Simulation summary

Compound & Symmetry & System & Method & Remark & Result \\
\hline
AlY$_{2}$Ge & Amm2, No. 38 & - & DFT (r2SCAN) & - & states at the Fermi level per eV per atom of its element (Y 4d) 0.49; states at the Fermi level per eV per atom of its element (Al 3p) 0.19; states at the Fermi level per eV per atom of its element (Ge 4s) 0.004; states at the Fermi level per eV per atom of its element (Ge 4p) 0.088 \\
Al$_{2}$GaInSb$_{4}$ & R3m, No. 160 & - & DFT (r2SCAN) & - & mean electron effective mass 0.05 m_e \\
AgAu$_{5}$Pd$_{2}$ & Pbam, No. 55 & substitutional Cd on the Ag site (Cd$_{Ag}$), 1 in every 4 substituted & r2SCAN+SOC & - & density of states within about 0.4 eV of the Fermi level 0.315 states/eV per atom \\
Pt$_{4}$RhTa$_{5}$ & P4/mmm, No. 123 & - & DFT (r2SCAN) & - & states at Fermi level with spin-orbit coupling 0.59 per eV per atom; cohesive energy with spin-orbit coupling 6.99 eV/atom \\
TiP-type HfP & - & - & r2SCAN + spin-orbit coupling & The undoped crystal's own electrons and holes change the coefficient by 10 μV/K or more up to 10²¹ per cm³ at 300 K, up to 10²¹ at 600 K and up to 10²¹ at 900 K, and the second set's often at heavier doping and lower temperature too. Those values, of which some even have their sign reversed, hang on the overlap, and on giving electrons and holes the same relaxation time. r2SCAN can close a real gap & undoped conductivity over relaxation time (a, 300 K) 230 ×10¹⁸ per Ω m s; undoped conductivity over relaxation time (a, 600 K) 230 ×10¹⁸ per Ω m s; undoped conductivity over relaxation time (a, 900 K) 240 ×10¹⁸ per Ω m s; undoped conductivity over relaxation time (c, 300 K) 100 ×10¹⁸ per Ω m s; undoped conductivity over relaxation time (c, 600 K) 100 ×10¹⁸ per Ω m s; undoped conductivity over relaxation time (c, 900 K) 100 ×10¹⁸ per Ω m s \\
Np3LiRb3Se8 & No. 166 & - & r2SCAN+rVV10 & - & field gradient Vzz (Rb) -4.61 ×10²¹ V/m²; field gradient's asymmetry (Rb) 0.61; quadrupole coupling size (Rb) 14.9 MHz; highest NQR line (Rb) 7.90 MHz; field gradient Vzz (Li) 0.026 ×10²¹ V/m²; field gradient's asymmetry (Li) 0.01 \\
BaSrCu2S2F2 & P4mm & neutral Cu vacancy, 32-atom cell & PBEsol+D3(BJ) & doubtful & net spin moment of the cell 0.332 μB; largest spin moment on one atom 0.026 μB \\
Al$_{2}$NiLa$_{3}$O$_{9}$ & P$\bar{3}$m1, No. 164 & - & r2SCAN+U & - & wavelength (dip in reflectance) 690 nm; reflectance (dip in reflectance) 8 % \\
NbNaSe$_{2}$ & P6$_{3}$/mmc, No. 194 & - & r2SCAN shifted to the HSE06 gap & - & refractive index at 589 nm (across c) 4.40; refractive index at 589 nm (along c) 3.07 \\
La2Ir3AuGe4 & P-4m2 & - & DFT (r2SCAN) & - & resistivity times mean free path along worst axis 72.5 ×10⁻¹⁶ Ω m² \\
Ti$_{4}$N$_{3}$ & R$\bar{3}$m, No. 166 & - & PET-MAD-S 1.6 (machine-learned potential) & - & formation energy -1.79 eV/atom \\
ScSeBr & Pmmn, No. 59 & - & r2SCAN+rVV10 & - & shear modulus 20.7 GPa; Young's modulus 50.1 GPa; Poisson ratio 0.21; density 4.23 g/cm³; hydrostatic bulk modulus 21.8 GPa; universal anisotropy index 2.6 \\
HfNb2P & Cmcm & at 20 GPa & DFT (r2SCAN) & - & calculated band gap 0.00 eV \\
AgBiSCl2 & Cmcm & Cl vacancy & hybrid DFT (HSE06) & further charges may be stable & transition level above valence band (+1/-1) 1.77 eV; transition level below conduction band (+1/-1) 0.19 eV \\
HgNa$_{2}$SiO$_{4}$ & I$\bar{4}$2m, No. 121 & - & DFT (r2SCAN) & - & calculated least direct gap 2.36 eV \\
PdCuBr6 & C2/m & - & PBEsol+DMFT & - & largest lasting moment of a d shell in the paramagnet 0.033 μB; largest instantaneous moment of a d shell 1.006 μB; mass enhancement of the quasiparticles 1.004 \\